Computed values

HSE06 gives B2 CoHf (remark: not the ground state) a volume of the unit cell (2 atoms) of 33.01 Å³ and a volume per atom of 16.50 Å³.